Calculations on Al2HfO5 [C2/c, monoclinic] with SevenNet-0 (machine-learned potential) yield a lowest optical phonon at the zone centre (negative if imaginary) of 99.33 cm⁻¹.
Calculations on TiNbO4 [I-4m2, tetragonal] (+2% uniaxial deformation along [001]) with PBEsol yield a lowest optical phonon at the zone centre (negative if imaginary) of 120.2 cm⁻¹.